Calculated properties

compound & symmetry & functional & result \\
\hline
Bi$_{3}$Rh$_{4}$Sr$_{2}$ & Cmce & r²SCAN & energy above hull 78 meV/atom; cohesive energy 4.00 eV/atom; states at Fermi level 0.65 per eV per atom; unenhanced Sommerfeld coefficient 13.77 mJ/(mol K²); density 10.08 g/cm³; formation energy with spin-orbit coupling -0.373 eV/atom \\
La4Rh2Ag & Cc & r²SCAN & energy above hull 27 meV/atom; cohesive energy 4.77 eV/atom; states at Fermi level 0.83 per eV per atom; unenhanced Sommerfeld coefficient 13.72 mJ/(mol K²); density 7.52 g/cm³ \\
Ag$_{2}$La$_{5}$ & C2/c & r²SCAN & energy above hull 42 meV/atom; cohesive energy 3.74 eV/atom; states at Fermi level 0.95 per eV per atom; unenhanced Sommerfeld coefficient 15.68 mJ/(mol K²); density 6.52 g/cm³ \\
Ca2Ni3IrP4 & P-4m2 & r²SCAN & energy above hull 73 meV/atom; cohesive energy 4.76 eV/atom; states at Fermi level 0.40 per eV per atom; unenhanced Sommerfeld coefficient 9.5 mJ/(mol K²); density 6.47 g/cm³; formation energy with spin-orbit coupling -0.877 eV/atom \\